DFT results

Li5Fe2(CO3)2(PO4)2 in P1, #1 | r2SCAN+U | ΔHf: -2.18 eV per atom
Ta4FeP in P4/mcc, #124 | r2SCAN meta-GGA | magnetic moment per atom: 0.00 μ_B/atom
La2Ru2Sn in C2/c, #15 | r2SCAN meta-GGA | bulk modulus K: 89 GPa
V2MnSi6 in C222, #21 | r2SCAN meta-GGA | magnetic moment per atom: 0.11 μ_B/atom
Hf2TiRh in P4/mmm, #123 | r2SCAN meta-GGA | ΔHf: -0.45 eV per atom
Y5Ni2 in C2/c, #15, (11-1) surface, no spin | r2SCAN meta-GGA | specific surface energy: 1.14 J/m²
LaHfIr2Al in I-4m2, #119 | r2SCAN meta-GGA | DOS at the Fermi level: 0.65 per eV per atom
Al3P2Sb in I-4m2, -2% biaxial strain in the (001) plane | DFT (PBEsol) | calculated smallest valence-to-conduction band gap at the same k-point: 1.100 eV
ordered GaTe0.25S0.75 in C2/m, #12, P1 order with 44% unlike pairs | rev-vdW-DF2 | theoretical density: 4.316 g cm⁻³ | mean NN distance: 2.403 angstrom | length of lattice vector a: 12.94 angstrom | unit cell dimension b: 7.466 angstrom | c: 10.29 angstrom | angle between the a and c axes of the conventional cell: 128.9 degrees
C11H9F2NO3 in P2_1, #4 | r2SCAN+rVV10 | stiffness matrix element C11: 22.4 GPa | stiffness matrix element C12: 10.8 GPa | stiffness matrix element C13: 13.4 GPa | stiffness matrix element C22: 17.6 GPa | stiffness matrix element C23: 11.8 GPa | stiffness matrix element C33: 19.2 GPa
Al0.9Si0.1O1.13N0.28/GaN stack | r2SCAN with hybrid band edges (remark: a learned potential made the glass) | valence-band edge of GaN above that of Al0.9Si0.1O1.13N0.28: 0.621 eV
L12 TaRh3, +1.2% uniaxial strain along [001] | PET-OMAD-S (machine-learned potential) (remark: without LO-TO splitting) | top zone-centre optical mode: 223 cm⁻¹
amorphous Sb24Ge14Te62 | r2SCAN+rVV10 (remark: a learned potential made the glass) | density (d): 5.723 g cm⁻³ | elastic modulus: 21.988 GPa | average coordination number: 2.673 | avg. bond length: 2.819 angstrom | energy of formation ΔEf: 0.020 eV per atom
KNaTeO3·3H2O in P31c, #159, electrons | r2SCAN+SOC | Seebeck coefficient α for a doping density of 1e+18/cm³ at 600 K: -714 μV K⁻¹ | Seebeck coefficient α for a doping density of 1e+19/cm³ at 600 K: -516 μV K⁻¹ | Seebeck coefficient α for a doping density of 1e+20/cm³ at 600 K: -318 μV K⁻¹ | Seebeck coefficient α for a doping density of 1e+21/cm³ at 600 K: -123 μV K⁻¹
YRh4Si2 in Pnma, #62 | DFT (PBEsol) | phonon energy at 50% accumulation of the 77 K electrical resistivity: 13 meV
Li2IrIn in F-43m, #216 | r2SCAN+SOC (remark: The undoped crystal's own electrons and holes change the coefficient by 10 μV/K or more up to 10²¹ per cm³ at 300 K, up to 10²¹ at 600 K and up to 10²¹ at 900 K, and the second set's often at heavier doping and lower temperature too. Those values, of which some even have their sign reversed, hang on the overlap, and on giving electrons and holes the same relaxation time. HSE06 gives these bands no gap) | Seebeck coefficient S (undoped, DOS scattering, 300 K): -8 μV K⁻¹ | Seebeck coefficient S (undoped, DOS scattering, 600 K): -15 μV K⁻¹ | Seebeck coefficient S (undoped, DOS scattering, 900 K): -21 μV K⁻¹